Within r²SCAN, Hf₃BSe₃ (P2₁/m, monoclinic) is found to have a Hf 5d partial density of states at the Fermi level per eV per Hf atom of 0.38, a B 2p partial density of states at the Fermi level per eV per B atom of 0.064 and a Se 4p partial density of states at the Fermi level per eV per Se atom of 0.084.
MoCrPt14 (P4/mmm) was studied in r²SCAN, where its Mo 4d partial density of states at the Fermi level per eV per Mo atom equals 1.09, its Cr 3d partial density of states at the Fermi level per eV per Cr atom equals 0.87 and its Pt 5d partial density of states at the Fermi level per eV per Pt atom equals 0.94.
Y3RhIr2In2Ge (Amm2) was studied in r²SCAN, where its Y 4d partial density of states at the Fermi level per eV per Y atom equals 0.63, its Rh 4d partial density of states at the Fermi level per eV per Rh atom equals 0.47, its Ir 5d partial density of states at the Fermi level per eV per Ir atom equals 0.43, its In 5s partial density of states at the Fermi level per eV per In atom equals 0.042, its In 5p partial density of states at the Fermi level per eV per In atom equals 0.60 and its Ge 4s partial density of states at the Fermi level per eV per Ge atom equals 0.034.
Within r²SCAN, Bi₃Ti₃Hf (R3̄, rhombohedral) is found to have a Hf 5d partial density of states at the Fermi level per eV per Hf atom of 0.62, a Ti 3d partial density of states at the Fermi level per eV per Ti atom of 0.59, a Bi 6s partial density of states at the Fermi level per eV per Bi atom of 0.016 and a Bi 6p partial density of states at the Fermi level per eV per Bi atom of 0.17.
Within r²SCAN, Pt₉Mn₂Sb (P4/mmm, tetragonal) is found to have a Mn 3d partial density of states at the Fermi level per eV per Mn atom of 0.20, a Pt 5d partial density of states at the Fermi level per eV per Pt atom of 0.76, a Sb 5s partial density of states at the Fermi level per eV per Sb atom of 0.049 and a Sb 5p partial density of states at the Fermi level per eV per Sb atom of 0.21.
GaPdSrBa (R3m, rhombohedral) was studied in r²SCAN+rVV10, where its Ba 5d partial density of states at the Fermi level per eV per Ba atom equals 0.88, its Sr 4d partial density of states at the Fermi level per eV per Sr atom equals 0.64, its Pd 4d partial density of states at the Fermi level per eV per Pd atom equals 0.23, its Ga 4s partial density of states at the Fermi level per eV per Ga atom equals 0.066 and its Ga 4p partial density of states at the Fermi level per eV per Ga atom equals 1.12.
Within r²SCAN, Cu₂YAs₂O₄Te₂ (C2/m, monoclinic) is found to have an Y 4d partial density of states at the Fermi level per eV per Y atom of 0.007, a Cu 3d partial density of states at the Fermi level per eV per Cu atom of 0.25, an As 4s partial density of states at the Fermi level per eV per As atom of 0.011, an As 4p partial density of states at the Fermi level per eV per As atom of 0.064, an O 2p partial density of states at the Fermi level per eV per O atom of 0.017 and a Te 5s partial density of states at the Fermi level per eV per Te atom of 0.012.
NiCoLaGe₂ (I4̄m2, tetragonal) was studied in r²SCAN, where its La 5d partial density of states at the Fermi level per eV per La atom equals 0.54, its La 4f partial density of states at the Fermi level per eV per La atom equals 0.075, its Co 3d partial density of states at the Fermi level per eV per Co atom equals 0.55, its Ni 3d partial density of states at the Fermi level per eV per Ni atom equals 0.37, its Ge 4s partial density of states at the Fermi level per eV per Ge atom equals 0.032 and its Ge 4p partial density of states at the Fermi level per eV per Ge atom equals 0.23.
Within r²SCAN, Pd2CuBi (Fm-3m) is found to have a Pd 4d partial density of states at the Fermi level per eV per Pd atom of 0.25, a Cu 3d partial density of states at the Fermi level per eV per Cu atom of 0.10, a Bi 6s partial density of states at the Fermi level per eV per Bi atom of 0.048 and a Bi 6p partial density of states at the Fermi level per eV per Bi atom of 0.46.
Within r²SCAN, LaPtAgAl2 (P4/nmm) is found to have a La 5d partial density of states at the Fermi level per eV per La atom of 1.00, a La 4f partial density of states at the Fermi level per eV per La atom of 0.082, a Pt 5d partial density of states at the Fermi level per eV per Pt atom of 0.24, an Ag 4d partial density of states at the Fermi level per eV per Ag atom of 0.079 and an Al 3p partial density of states at the Fermi level per eV per Al atom of 0.67.
Sn₂RhZr₆ (P6̄2m, hexagonal) was studied in r²SCAN, where its Zr 4d partial density of states at the Fermi level per eV per Zr atom equals 1.07, its Rh 4d partial density of states at the Fermi level per eV per Rh atom equals 0.37, its Sn 5s partial density of states at the Fermi level per eV per Sn atom equals 0.011 and its Sn 5p partial density of states at the Fermi level per eV per Sn atom equals 0.22.
3R-CaGe₂ was studied in r²SCAN, where its Ca 3d partial density of states at the Fermi level per eV per Ca atom equals 0.22, its Ge 4s partial density of states at the Fermi level per eV per Ge atom equals 0.016 and its Ge 4p partial density of states at the Fermi level per eV per Ge atom equals 0.063.
Hf₂RhN₂ (I4/mmm, tetragonal) was studied in r²SCAN, where its Rh 4d partial density of states at the Fermi level per eV per Rh atom equals 0.51, its Hf 5d partial density of states at the Fermi level per eV per Hf atom equals 0.30 and its N 2p partial density of states at the Fermi level per eV per N atom equals 0.038.
Within r²SCAN, AlZn₁₄Ag (Amm2, orthorhombic) is found to have an Ag 4d partial density of states at the Fermi level per eV per Ag atom of 0.038, a Zn 3d partial density of states at the Fermi level per eV per Zn atom of 0.005 and an Al 3p partial density of states at the Fermi level per eV per Al atom of 0.32.
Within r²SCAN, Cr₅V₅Ge₆ (Cm, monoclinic) is found to have a V 3d partial density of states at the Fermi level per eV per V atom of 0.70, a Cr 3d partial density of states at the Fermi level per eV per Cr atom of 0.66, a Ge 4s partial density of states at the Fermi level per eV per Ge atom of 0.032 and a Ge 4p partial density of states at the Fermi level per eV per Ge atom of 0.15.
Within r²SCAN, Be₂Zr (P6/mmm, hexagonal) is found to have a Zr 4d partial density of states at the Fermi level per eV per Zr atom of 0.97.
V₂Se₃S (P6̄m2, hexagonal) was studied in r²SCAN+rVV10, where its V 3d partial density of states at the Fermi level per eV per V atom equals 0.14, its Se 4p partial density of states at the Fermi level per eV per Se atom equals 0.031 and its S 3p partial density of states at the Fermi level per eV per S atom equals 0.038.
Ni₁₀HfSc (Pmmm, orthorhombic) was studied in r²SCAN, where its Sc 3d partial density of states at the Fermi level per eV per Sc atom equals 0.31, its Hf 5d partial density of states at the Fermi level per eV per Hf atom equals 0.45 and its Ni 3d partial density of states at the Fermi level per eV per Ni atom equals 0.66.
Within r²SCAN, VGe (P2₁3, cubic) is found to have a V 3d partial density of states at the Fermi level per eV per V atom of 0.80, a Ge 4s partial density of states at the Fermi level per eV per Ge atom of 0.009 and a Ge 4p partial density of states at the Fermi level per eV per Ge atom of 0.089.
La2Au4Zn3Al (P-4m2) was studied in r²SCAN, where its La 5d partial density of states at the Fermi level per eV per La atom equals 1.36, its La 4f partial density of states at the Fermi level per eV per La atom equals 0.13, its Au 5d partial density of states at the Fermi level per eV per Au atom equals 0.075, its Zn 3d partial density of states at the Fermi level per eV per Zn atom equals 0.011 and its Al 3p partial density of states at the Fermi level per eV per Al atom equals 0.65.
Within r²SCAN, CrIr2Al8 (Immm) is found to have a Cr 3d partial density of states at the Fermi level per eV per Cr atom of 0.41, an Ir 5d partial density of states at the Fermi level per eV per Ir atom of 0.10 and an Al 3p partial density of states at the Fermi level per eV per Al atom of 0.066.
In₈Pd₂Ni₃ (Cmmm, orthorhombic) was studied in r²SCAN, where its Ni 3d partial density of states at the Fermi level per eV per Ni atom equals 0.59, its Pd 4d partial density of states at the Fermi level per eV per Pd atom equals 0.18, its In 5s partial density of states at the Fermi level per eV per In atom equals 0.075 and its In 5p partial density of states at the Fermi level per eV per In atom equals 0.32.
Sn₅Cu₆Y₃ (Immm, orthorhombic) was studied in r²SCAN, where its Y 4d partial density of states at the Fermi level per eV per Y atom equals 0.51, its Cu 3d partial density of states at the Fermi level per eV per Cu atom equals 0.073, its Sn 5s partial density of states at the Fermi level per eV per Sn atom equals 0.025 and its Sn 5p partial density of states at the Fermi level per eV per Sn atom equals 0.22.
Within r²SCAN+rVV10, Ag₂SrSb₂ (P4/nmm, tetragonal) is found to have a Sr 4d partial density of states at the Fermi level per eV per Sr atom of 0.15, an Ag 4d partial density of states at the Fermi level per eV per Ag atom of 0.070, a Sb 5s partial density of states at the Fermi level per eV per Sb atom of 0.032 and a Sb 5p partial density of states at the Fermi level per eV per Sb atom of 0.42.
Within r²SCAN, Cu₂Ni₂Co (P3̄m1, trigonal) is found to have a Co 3d partial density of states at the Fermi level per eV per Co atom of 1.04, a Ni 3d partial density of states at the Fermi level per eV per Ni atom of 0.89 and a Cu 3d partial density of states at the Fermi level per eV per Cu atom of 0.12.
GaZn₂PtSr (Imm2, orthorhombic) was studied in r²SCAN, where its Sr 4d partial density of states at the Fermi level per eV per Sr atom equals 0.42, its Pt 5d partial density of states at the Fermi level per eV per Pt atom equals 0.28, its Zn 3d partial density of states at the Fermi level per eV per Zn atom equals 0.010, its Ga 4s partial density of states at the Fermi level per eV per Ga atom equals 0.060 and its Ga 4p partial density of states at the Fermi level per eV per Ga atom equals 0.56.
InPd₅P (P4/mmm, tetragonal) was studied in r²SCAN, where its Pd 4d partial density of states at the Fermi level per eV per Pd atom equals 0.11, its In 5s partial density of states at the Fermi level per eV per In atom equals 0.048, its In 5p partial density of states at the Fermi level per eV per In atom equals 0.15 and its P 3p partial density of states at the Fermi level per eV per P atom equals 0.19.
Al₄Ir₂CoLa (R3̄m, rhombohedral) was studied in r²SCAN, where its La 5d partial density of states at the Fermi level per eV per La atom equals 0.75, its La 4f partial density of states at the Fermi level per eV per La atom equals 0.084, its Co 3d partial density of states at the Fermi level per eV per Co atom equals 0.40, its Ir 5d partial density of states at the Fermi level per eV per Ir atom equals 0.31 and its Al 3p partial density of states at the Fermi level per eV per Al atom equals 0.20.
Within r²SCAN, Ba3Sn13 (Amm2) is found to have a Ba 5d partial density of states at the Fermi level per eV per Ba atom of 0.35, a Sn 5s partial density of states at the Fermi level per eV per Sn atom of 0.067 and a Sn 5p partial density of states at the Fermi level per eV per Sn atom of 0.42.
SnCo₂Sc₈ (C2/m, monoclinic) was studied in r²SCAN, where its Sc 3d partial density of states at the Fermi level per eV per Sc atom equals 0.74, its Co 3d partial density of states at the Fermi level per eV per Co atom equals 0.38, its Sn 5s partial density of states at the Fermi level per eV per Sn atom equals 0.022 and its Sn 5p partial density of states at the Fermi level per eV per Sn atom equals 0.14.
Zr2VPd9 (P4/mmm) was studied in r²SCAN, where its Zr 4d partial density of states at the Fermi level per eV per Zr atom equals 0.24, its V 3d partial density of states at the Fermi level per eV per V atom equals 1.02 and its Pd 4d partial density of states at the Fermi level per eV per Pd atom equals 0.073.
Within r²SCAN, AlRu₂Sc₆ (Immm, orthorhombic) is found to have a Sc 3d partial density of states at the Fermi level per eV per Sc atom of 0.77, a Ru 4d partial density of states at the Fermi level per eV per Ru atom of 0.33 and an Al 3p partial density of states at the Fermi level per eV per Al atom of 0.31.